Computed values

Compound & Symmetry & Case & Method & Result \\
\hline
W2MnSe2S4 & Pc & (100) facet, top layer S, then W, S and Se, from the bulk band edges & r2SCAN+rVV10 & surface electron affinity 4.54 eV \\
K2Ca4Si8O21 & P-1 & - & r2SCAN & field gradient Vzz (K) -2.26 ×10²¹ V/m²; field gradient's asymmetry (K) 0.44; quadrupole coupling size (K) 3.30 MHz; highest NQR line (K) 1.70 MHz \\